{"formula": "SnBi6Sb2Se", "sg": "R3m", "xc": "r2SCAN+rVV10", "cell volume V (hexagonal axes) [Å³]": 987.6, "number of atoms in the cell": 30, "volume per atom [Å³]": 32.92}
{"formula": "Pb2GeSn", "sg": "P3m1", "xc": "PBEsol", "cell volume V [Å³]": 137.4, "number of formula units Z": 1}
{"formula": "Sm3O3(PO4)", "sg": "C2/m", "xc": "r2SCAN", "cell volume V [Å³]": 1936, "number of atoms in the cell": 132}
{"formula": "ZrVSb", "sg": "I4/mmm", "xc": "PBEsol", "cell volume V [Å³]": 227.6, "number of formula units Z": 4}
{"formula": "Hf4CN", "sg": "Cmmm", "xc": "PBEsol", "cell volume V (12 atoms) [Å³]": 185.6}
{"formula": "Ag2GeTe3", "sg": "Cmc21", "xc": "SevenNet-0 (machine-learned potential)", "cell volume V (24 atoms) [Å³]": 775.7}
{"formula": "Ba7Ga3", "sg": "P63mc", "xc": "r2SCAN+rVV10", "cell volume V (Z = 2) [Å³]": 918.4, "volume per atom [Å³]": 45.92}
{"formula": "Ti2NiB2", "sg": "Cmmm", "xc": "r2SCAN", "cell volume V [Å³]": 104.6, "number of formula units Z": 2}
{"formula": "Ge4PbC3", "sg": "P3m1", "xc": "PBEsol", "cell volume V [Å³]": 129.1, "number of formula units Z": 1}
{"formula": "Tl2Te5", "sg": "C2/m", "xc": "r2SCAN", "cell volume V [Å³]": 508.7, "number of atoms in the cell": 14}
{"formula": "LiZrPtTl", "sg": "F-43m", "xc": "r2SCAN+rVV10", "cell volume V (Z = 4) [Å³]": 278.2}
{"formula": "GdY3Cu2O8", "sg": "Amm2", "xc": "CHGNet 0.3.0 (machine-learned potential)", "cell volume V (28 atoms) [Å³]": 356.1}